{"compound": "La4SiSbSe2", "space_group": "P2/m", "method": "r²SCAN+rVV10", "optical absorption per unit volume of a small spherical particle in water between 400 and 700 nm [μm²/μm³]": 13, "optical absorption per unit volume of a small spherical particle in water between 700 and 1350 nm [μm²/μm³]": 6.9}
{"compound": "Y2Ni3PtGa2", "space_group": "P3m1", "method": "r²SCAN", "optical absorption per unit volume of a small spherical particle in water between 400 and 700 nm [μm²/μm³]": 23, "optical absorption per unit volume of a small spherical particle in water between 700 and 1350 nm [μm²/μm³]": 6.0}
{"compound": "SrMg2Ge2", "space_group": "I4/mmm, No. 139", "method": "r²SCAN", "optical absorption per unit volume of a small spherical particle in water between 400 and 700 nm [μm²/μm³]": 12, "optical absorption per unit volume of a small spherical particle in water between 700 and 1350 nm [μm²/μm³]": 2.9}
{"compound": "TmRh2Si2", "space_group": "I4/mmm, No. 139", "method": "r²SCAN", "optical absorption per unit volume of a small spherical particle in water between 400 and 700 nm [μm²/μm³]": 22, "optical absorption per unit volume of a small spherical particle in water between 700 and 1350 nm [μm²/μm³]": 4.8}